Simulation summary

Within DFT-r2SCAN, Ce5ZrN6 (C2/m) is found to have an energy above hull of 16 meV/atom, a cohesive energy of 6.26 eV/atom, a states at Fermi level of 0.87 per eV per atom, an unenhanced Sommerfeld coefficient of 24.5 mJ/(mol K²) and a density of 7.83 g/cm³.
Within DFT-r2SCAN, hafnium manganese iron boride (Hf2MnFe5B2) (#127) is found to have an energy above hull of 179 meV/atom, a cohesive energy of 5.39 eV/atom, a states at Fermi level of 0.49 per eV per atom, an unenhanced Sommerfeld coefficient of 11.6 mJ/(mol K²), a density of 10.06 g/cm³ and a formation energy with spin-orbit coupling of -0.225 eV/atom.
Within DFT-r2SCAN, yttrium cobalt nickel germanide (Y2CoNi3Ge4) (#115) is found to have an energy above hull of 0.0 meV/atom, a cohesive energy of 4.92 eV/atom, a states at Fermi level of 0.46 per eV per atom, an unenhanced Sommerfeld coefficient of 10.8 mJ/(mol K²) and a density of 7.41 g/cm³.
Within DFT-r2SCAN, V2Co3Al intermetallic (#65) is found to have an energy above hull of 55 meV/atom, a cohesive energy of 4.81 eV/atom, a states at Fermi level of 0.46 per eV per atom, an unenhanced Sommerfeld coefficient of 6.54 mJ/(mol K²) and a density of 7.14 g/cm³.
Within DFT-r2SCAN, Mg3Ru2ZnSn3 (P-62m) is found to have an energy above hull of 127 meV/atom, a cohesive energy of 3.31 eV/atom, a states at Fermi level of 0.29 per eV per atom, an unenhanced Sommerfeld coefficient of 6.12 mJ/(mol K²), a density of 7.21 g/cm³ and a formation energy with spin-orbit coupling of -0.091 eV/atom.
MgHfAu6 intermetallic (#12) was studied in DFT-r2SCAN, where its energy above hull equals 26 meV/atom, its cohesive energy equals 4.01 eV/atom, its states at Fermi level equals 0.32 per eV per atom, its unenhanced Sommerfeld coefficient equals 6.00 mJ/(mol K²), its density equals 16.27 g/cm³ and its formation energy with spin-orbit coupling equals -0.453 eV/atom.
Within DFT-r2SCAN, nickel zirconium germanide (Ni2ZrGe) (#63) is found to have an energy above hull of 75 meV/atom, a cohesive energy of 5.31 eV/atom, a states at Fermi level of 0.62 per eV per atom, an unenhanced Sommerfeld coefficient of 5.80 mJ/(mol K²) and a density of 8.20 g/cm³.
Within DFT-r2SCAN, Sr2Rh3Sn5 (Ibam) is found to have an energy above hull of 19 meV/atom, a cohesive energy of 4.26 eV/atom, a states at Fermi level of 0.59 per eV per atom, an unenhanced Sommerfeld coefficient of 13.9 mJ/(mol K²), a density of 7.77 g/cm³ and a formation energy with spin-orbit coupling of -0.639 eV/atom.
La3Mg2Au3Al intermetallic (#38) was studied in DFT-r2SCAN, where its energy above hull equals 6 meV/atom, its cohesive energy equals 3.97 eV/atom, its states at Fermi level equals 0.69 per eV per atom, its unenhanced Sommerfeld coefficient equals 14.58 mJ/(mol K²), its density equals 8.09 g/cm³ and its formation energy with spin-orbit coupling equals -0.765 eV/atom.
Within r2SCAN+U, rubidium nickel technetium oxide (RbNiTc2O8) (#12) is found to have an energy above hull of 60 meV/atom, a states at Fermi level of 0.27 per eV per atom, an unenhanced Sommerfeld coefficient of 7.7 mJ/(mol K²) and a density of 3.84 g/cm³.
BaGa2Sb2 (R-3m) was studied in r2SCAN+rVV10, where its energy above hull equals 60 meV/atom, its cohesive energy equals 3.38 eV/atom, its states at Fermi level equals 0.006 per eV per atom, its unenhanced Sommerfeld coefficient equals 0.070 mJ/(mol K²), its density equals 5.62 g/cm³ and its formation energy with spin-orbit coupling equals -0.605 eV/atom. Experimentally, BaGa2Sb2 (orthorhombic, Pnma) has a density of 5.95 g/cm³ (calculated from X-ray cell).
lanthanum bismuth oxide (LaBi2O6) (#162) was studied in DFT-r2SCAN, where its energy above hull equals 111 meV/atom, its cohesive energy equals 4.54 eV/atom, its states at Fermi level equals 0.41 per eV per atom, its unenhanced Sommerfeld coefficient equals 8.73 mJ/(mol K²), its density equals 7.51 g/cm³ and its formation energy with spin-orbit coupling equals -1.598 eV/atom.
Within DFT-r2SCAN, CaY4Rh5 (P4/mmm) is found to have an energy above hull of 3 meV/atom, a cohesive energy of 5.36 eV/atom, a states at Fermi level of 0.38 per eV per atom, an unenhanced Sommerfeld coefficient of 8.9 mJ/(mol K²) and a density of 7.59 g/cm³.
Within DFT-r2SCAN, cubic BaBiO3 (Fm-3m) is found to have an energy above hull of 21 meV/atom, a cohesive energy of 4.54 eV/atom, a states at Fermi level of 0.03 per eV per atom, an unenhanced Sommerfeld coefficient of 0.40 mJ/(mol K²), a density of 7.84 g/cm³ and a formation energy with spin-orbit coupling of -1.875 eV/atom. In experiments on BaBiO3 (orthorhombic), the density is 7.88 g/cm³.
Within DFT-r2SCAN, Sr2Au5Ga4 (Fmmm) is found to have an energy above hull of 89 meV/atom, a cohesive energy of 3.43 eV/atom, a states at Fermi level of 0.39 per eV per atom, an unenhanced Sommerfeld coefficient of 10.0 mJ/(mol K²), a density of 9.97 g/cm³ and a formation energy with spin-orbit coupling of -0.530 eV/atom.
Within DFT-r2SCAN, La6NiAu2N (P21/c) is found to have an energy above hull of 54 meV/atom, a cohesive energy of 4.69 eV/atom, a states at Fermi level of 0.79 per eV per atom, an unenhanced Sommerfeld coefficient of 18.6 mJ/(mol K²), a density of 7.81 g/cm³ and a formation energy with spin-orbit coupling of -0.720 eV/atom.
Sc4RhIn12 (Im-3m) was studied in DFT-r2SCAN, where its energy above hull equals 76 meV/atom, its cohesive energy equals 3.33 eV/atom, its states at Fermi level equals 0.34 per eV per atom, its unenhanced Sommerfeld coefficient equals 13.6 mJ/(mol K²) and its density equals 7.19 g/cm³.
Within DFT-r2SCAN, Sc7Ni2Te2 (Imm2) is found to have an energy above hull of 5 meV/atom, a cohesive energy of 4.51 eV/atom, a states at Fermi level of 0.74 per eV per atom, an unenhanced Sommerfeld coefficient of 19.2 mJ/(mol K²), a density of 4.82 g/cm³ and a formation energy with spin-orbit coupling of -0.688 eV/atom.
Within DFT-r2SCAN, SrTaRuAs2 (I-4m2) is found to have an energy above hull of 103 meV/atom, a cohesive energy of 5.08 eV/atom, a states at Fermi level of 0.52 per eV per atom, an unenhanced Sommerfeld coefficient of 6.15 mJ/(mol K²), a density of 8.17 g/cm³ and a formation energy with spin-orbit coupling of -0.729 eV/atom.
Within DFT-r2SCAN, calcium silver germanide (Ca4Ag5Ge3) (#8) is found to have an energy above hull of 14 meV/atom, a cohesive energy of 3.32 eV/atom, a states at Fermi level of 0.31 per eV per atom, an unenhanced Sommerfeld coefficient of 8.6 mJ/(mol K²) and a density of 5.81 g/cm³.
SrPdP2 (Cmcm) was studied in DFT-r2SCAN, where its energy above hull equals 69 meV/atom, its cohesive energy equals 4.04 eV/atom, its states at Fermi level equals 0.30 per eV per atom, its unenhanced Sommerfeld coefficient equals 2.84 mJ/(mol K²) and its density equals 5.40 g/cm³.
Within DFT-r2SCAN, scandium cobalt germanide (ScCoGe2) (#55) is found to have an energy above hull of 6 meV/atom, a cohesive energy of 4.65 eV/atom, a states at Fermi level of 0.37 per eV per atom, an unenhanced Sommerfeld coefficient of 3.52 mJ/(mol K²) and a density of 6.79 g/cm³.
Within DFT-r2SCAN, yttrium scandium phosphide (YScP) (#139) is found to have an energy above hull of 59 meV/atom, a cohesive energy of 5.03 eV/atom, a states at Fermi level of 1.01 per eV per atom, an unenhanced Sommerfeld coefficient of 7.14 mJ/(mol K²) and a density of 4.34 g/cm³.
Within r2SCAN+U, rubidium neptunium fluoride (Rb4NpF10) (#87) is found to have an energy above hull of 27 meV/atom, a states at Fermi level of 0.52 per eV per atom, an unenhanced Sommerfeld coefficient of 18.4 mJ/(mol K²), a density of 4.24 g/cm³ and a states at Fermi level with spin-orbit coupling of 0.52 per eV per atom.
Within DFT-r2SCAN, CaLa2Ni2Pt7 (R-3m) is found to have an energy above hull of 47 meV/atom, a cohesive energy of 5.78 eV/atom, a states at Fermi level of 0.49 per eV per atom, an unenhanced Sommerfeld coefficient of 13.9 mJ/(mol K²), a density of 13.63 g/cm³ and a formation energy with spin-orbit coupling of -0.843 eV/atom.
Within DFT-r2SCAN, Sr4CaMg2 intermetallic (#166) is found to have an energy above hull of 84 meV/atom, a cohesive energy of 1.78 eV/atom, a states at Fermi level of 1.13 per eV per atom, an unenhanced Sommerfeld coefficient of 18.55 mJ/(mol K²) and a density of 2.43 g/cm³.
LaScNi4Ga2 (P-6m2) was studied in DFT-r2SCAN, where its energy above hull equals 42 meV/atom, its cohesive energy equals 4.55 eV/atom, its states at Fermi level equals 0.53 per eV per atom, its unenhanced Sommerfeld coefficient equals 9.92 mJ/(mol K²) and its density equals 7.17 g/cm³.
Within DFT-r2SCAN, Sc2IrGa3 intermetallic (#69) is found to have an energy above hull of 71 meV/atom, a cohesive energy of 4.73 eV/atom, a states at Fermi level of 0.41 per eV per atom, an unenhanced Sommerfeld coefficient of 5.76 mJ/(mol K²), a density of 7.92 g/cm³ and a formation energy with spin-orbit coupling of -0.781 eV/atom.
YbMg2Bi2 intermetallic (#164) was studied in r2SCAN+rVV10, where its energy above hull equals 0.0 meV/atom, its cohesive energy equals 2.84 eV/atom, its states at Fermi level equals 0.09 per eV per atom, its unenhanced Sommerfeld coefficient equals 1.05 mJ/(mol K²), its density equals 7.27 g/cm³ and its formation energy with spin-orbit coupling equals -0.604 eV/atom.
hollandite-type AgMn4O8 was studied in DFT-r2SCAN, where its energy above hull equals 15 meV/atom, its cohesive energy equals 4.80 eV/atom, its states at Fermi level equals 0.32 per eV per atom, its unenhanced Sommerfeld coefficient equals 9.8 mJ/(mol K²) and its density equals 5.67 g/cm³.
Within DFT-r2SCAN, HfPTe (#71) is found to have an energy above hull of 47 meV/atom, a cohesive energy of 4.96 eV/atom, a states at Fermi level of 0.07 per eV per atom, an unenhanced Sommerfeld coefficient of 0.51 mJ/(mol K²), a density of 8.23 g/cm³ and a formation energy with spin-orbit coupling of -0.955 eV/atom.
ZrCu6Ga6 intermetallic (#71) was studied in DFT-r2SCAN, where its energy above hull equals 0.0 meV/atom, its cohesive energy equals 3.82 eV/atom, its states at Fermi level equals 0.22 per eV per atom, its unenhanced Sommerfeld coefficient equals 6.8 mJ/(mol K²) and its density equals 8.19 g/cm³.